Simulation summary

According to r²SCAN, Han purple [#123] has a cell volume of 284.2 Å³ and a number of atoms in the cell of 20.

According to GGA-PBEsol, rock-salt zirconium carbide [#225] has a cell volume of 102.0 Å³ and a number of atoms in the cell of 8.

At the PET-OMAD-S (machine-learned potential) level, MgCd2Zn2S5 [Imm2] shows a cell volume of 439.6 Å³ and a number of formula units Z of 2.

At the TM level, BaSn2S3 [#164] shows a cell volume of 161.9 Å³ and a number of formula units Z of 1.